Computed values

Within PET-OMat-S (machine-learned potential), Na2SrPbI6 (sodium strontium lead iodide) (No. 146) is found to have a unit cell volume (hexagonal axes) of 1300 Å³ and a number of formula units Z of 3. La2CuSiAs (No. 194) was studied in r2SCAN meta-GGA, where its unit cell volume (10 atoms) equals 247.2 Å³. MgGeSn2O6 (R3) was studied in MACE-MPA-0 (machine-learned potential), where its unit cell volume (hexagonal axes) equals 379.6 Å³ and its number of atoms in the cell equals 30. Within PET-OMAD-S+D3(BJ) (machine-learned potential), GePTe3 (R-3) is found to have a unit cell volume (hexagonal axes) of 758.9 Å³ and a number of atoms in the cell of 30.